Calculated properties

## HfNb3S8 (C2/m)
r2SCAN+D3(BJ) results
mean distance between the hafnium site and the 6 closest atoms: 2.513 Å